When Se1 Te1 W1 in P-6m2 is calculated with r2SCAN+rVV10, the isochoric molar heat capacity at 50 K is 21.0 J/(mol K), the isochoric molar heat capacity at 100 K is 47.4 J/(mol K), the isochoric molar heat capacity at 200 K is 65.7 J/(mol K), the isochoric molar heat capacity at 298 K is 70.5 J/(mol K), the isochoric molar heat capacity at 600 K is 73.8 J/(mol K) and the isochoric molar heat capacity at 1000 K is 74.4 J/(mol K). When UB2C in R-3m is calculated with DFT (r2SCAN), the energy above the ground-state hull is 1 meV atom⁻¹, the E_coh is 6.86 eV atom⁻¹, the density of states at the Fermi level is 0.27 per eV per atom, the bare electronic specific heat coefficient γ is 2.60 mJ/(mol K²), the mass per unit volume is 9.98 g/cm3 and the DFT+SOC formation energy is -0.500 eV atom⁻¹. In the lab, it shows a Sommerfeld coefficient of 35 mJ/(mol K²) (β, rhombohedral, polycrystal, C/T at 1.12 K, not extrapolated; about 10% UBC impurity, PPMS calorimetry). When LiMnFeF6 in P321 is calculated with r2SCAN+U, the vibrational entropy at 50 K is 12.6 J/(mol K), the vibrational entropy at 100 K is 51.3 J/(mol K), the vibrational entropy at 200 K is 137.7 J/(mol K), the vibrational entropy at 298 K is 207.9 J/(mol K), the vibrational entropy at 600 K is 350.1 J/(mol K) and the vibrational entropy at 1000 K is 461.7 J/(mol K). We ran DFT (r2SCAN) on Ba3SrSb2O9 in P-1 and found that its isochoric molar heat capacity at 50 K is 84 J/(mol K), its isochoric molar heat capacity at 100 K is 165 J/(mol K), its isochoric molar heat capacity at 200 K is 258 J/(mol K), its isochoric molar heat capacity at 298 K is 306 J/(mol K), its isochoric molar heat capacity at 600 K is 352 J/(mol K) and its isochoric molar heat capacity at 1000 K is 366 J/(mol K). When Mg1 Sc2 Ti1 in P4/mmm is calculated with PBEsol+DMFT, the electronic heat capacity coefficient is 9.788 mJ/(mol K²). We ran DFT (r2SCAN) on Ba8 Cu1 Ni2 in C2/m and found that its energy above the ground-state hull is 104 meV atom⁻¹, its E_coh is 2.59 eV atom⁻¹, its density of states at the Fermi level is 0.65 per eV per atom, its bare electronic specific heat coefficient γ is 16.9 mJ/(mol K²) and its mass per unit volume is 4.04 g/cm3. When Ag1 Ca1 F4 in I4/mcm is calculated with DFT (r2SCAN), the vibrational entropy at 50 K is 10.8 J/(mol K), the vibrational entropy at 100 K is 42.6 J/(mol K), the vibrational entropy at 200 K is 106.8 J/(mol K), the vibrational entropy at 298 K is 156.6 J/(mol K), the vibrational entropy at 600 K is 253.8 J/(mol K) and the vibrational entropy at 1000 K is 328.8 J/(mol K). We ran ab initio molecular dynamics (r2SCAN, at a learned potential's melting point) on B3 Nb2 in Cmcm and found that its AIMD enthalpy change on melting is 335.0 kJ/mol, its solid-to-liquid volumetric change at the melting point is 14.0 %, its V_solid at the calculated melting point T_m (ab initio MD) is 11.05 Å3/atom, its ρ_liq at the calculated T_m (AIMD) is 5.76 g/cm3 and its AIMD density of states at the Fermi level of the liquid at the calculated melting point is 0.48 per eV and atom. When Al2 Ca1 Pt1 in R3m is calculated with DFT (r2SCAN), the energy above the ground-state hull is 78 meV atom⁻¹, the E_coh is 4.59 eV atom⁻¹, the density of states at the Fermi level is 0.39 per eV per atom, the bare electronic specific heat coefficient γ is 3.68 mJ/(mol K²), the mass per unit volume is 5.60 g/cm3 and the DFT+SOC formation energy is -0.848 eV atom⁻¹. When MnCoRh2 in P4/mmm is calculated with DFT (r2SCAN), the energy above the ground-state hull is 20 meV atom⁻¹, the E_coh is 4.91 eV atom⁻¹, the density of states at the Fermi level is 0.62 per eV per atom, the bare electronic specific heat coefficient γ is 5.88 mJ/(mol K²) and the mass per unit volume is 9.77 g/cm3. When Co2 Ga5 Hf1(100) surface in I4/mmm (d_slab = 3.9 Å) is calculated with PBEsol+DMFT, the electronic heat capacity coefficient is 76.648 mJ/(mol K²). When Ag1 As2 Sm1 in P4/nmm is calculated with DFT (r2SCAN), the energy above the ground-state hull is 14 meV atom⁻¹, the density of states at the Fermi level is 0.20 per eV per atom, the bare electronic specific heat coefficient γ is 1.88 mJ/(mol K²) and the mass per unit volume is 8.01 g/cm3. We ran DFT (r2SCAN) on K2NbTe3O12 in R-3m and found that its energy above the ground-state hull is 25 meV atom⁻¹, its E_coh is 4.35 eV atom⁻¹, its density of states at the Fermi level is 0.17 per eV per atom, its bare electronic specific heat coefficient γ is 7.2 mJ/(mol K²), its mass per unit volume is 4.54 g/cm3 and its DFT+SOC formation energy is -1.614 eV atom⁻¹. When Ba1 Ga1 Rh1 Zn1 in R3m is calculated with DFT (r2SCAN), the energy above the ground-state hull is 61 meV atom⁻¹, the E_coh is 3.45 eV atom⁻¹, the density of states at the Fermi level is 0.58 per eV per atom, the bare electronic specific heat coefficient γ is 5.44 mJ/(mol K²) and the mass per unit volume is 6.52 g/cm3. When In3 Pd2 Ti3 in Immm is calculated with DFT (r2SCAN), the energy above the ground-state hull is 24 meV atom⁻¹, the E_coh is 4.11 eV atom⁻¹, the density of states at the Fermi level is 0.46 per eV per atom, the bare electronic specific heat coefficient γ is 8.64 mJ/(mol K²) and the mass per unit volume is 8.12 g/cm3. We ran DFT (r2SCAN) on In4 Mg1 in P4/mmm and found that its E_coh is 2.31 eV atom⁻¹, its density of states at the Fermi level is 0.38 per eV per atom, its bare electronic specific heat coefficient γ is 4.50 mJ/(mol K²) and its mass per unit volume is 6.50 g/cm3. We ran r2SCAN+rVV10 on Sb₁₅Ge₉Te₅₆S₂₀ glass (remark: a learned potential made the glass) and found that its vibrational contribution to the entropy at 300 K is 5.47 k_B per atom and its zero point energy E_ZP is 23.3 meV atom⁻¹. We ran DFT (r2SCAN) on gallium vanadate (GaVO4) in C2/m and found that its isochoric molar heat capacity at 50 K is 12.0 J/(mol K), its isochoric molar heat capacity at 100 K is 41.4 J/(mol K), its isochoric molar heat capacity at 200 K is 85.2 J/(mol K), its isochoric molar heat capacity at 298 K is 108.6 J/(mol K), its isochoric molar heat capacity at 600 K is 135.6 J/(mol K) and its isochoric molar heat capacity at 1000 K is 144.0 J/(mol K). When Ca2Pt8P in Amm2 is calculated with DFT (r2SCAN), the energy above the ground-state hull is 0.0 meV atom⁻¹, the E_coh is 5.61 eV atom⁻¹, the density of states at the Fermi level is 0.39 per eV per atom, the bare electronic specific heat coefficient γ is 10.2 mJ/(mol K²), the mass per unit volume is 14.02 g/cm3 and the DFT+SOC formation energy is -0.755 eV atom⁻¹. When Ir1 Ru1 in Pmmn is calculated with DFT (r2SCAN), the energy above the ground-state hull is 21 meV atom⁻¹, the E_coh is 6.74 eV atom⁻¹, the density of states at the Fermi level is 0.84 per eV per atom, the bare electronic specific heat coefficient γ is 3.98 mJ/(mol K²), the mass per unit volume is 17.58 g/cm3 and the DFT+SOC formation energy is -0.035 eV atom⁻¹. When YZr2Nb in P4/mmm is calculated with DFT (r2SCAN), the energy above the ground-state hull is 140 meV atom⁻¹, the E_coh is 5.34 eV atom⁻¹, the density of states at the Fermi level is 1.17 per eV per atom, the bare electronic specific heat coefficient γ is 11.00 mJ/(mol K²) and the mass per unit volume is 6.28 g/cm3. When Ru1 Si1 Sr1 in P4/nmm is calculated with DFT (r2SCAN), the energy above the ground-state hull is 0.0 meV atom⁻¹, the E_coh is 4.90 eV atom⁻¹, the density of states at the Fermi level is 0.28 per eV per atom, the bare electronic specific heat coefficient γ is 1.98 mJ/(mol K²) and the mass per unit volume is 4.70 g/cm3. When Hf1 Se3 Te1 V1 in Pm is calculated with PBEsol+DMFT, the electronic heat capacity coefficient is 34.158 mJ/(mol K²). When AuSn is calculated with DFT (r2SCAN), the volume change on formation from the elements is 2.07 %, the formation enthalpy is -37.2 kJ/mol and the energy with respect to the most stable combination of other phases is -12.4 kJ/mol.